Task: estimate the MS-B86bl result for tetragonal Ba2Ca6ZnAg3 intermetallic (space group I4mm) (remark: doubtful: it includes the strain energy of another functional's geometry).
Answer: mixing energy relative to BaCa3Zn2 and BaCa3Ag2 in the P4mm structure 1.188 meV/atom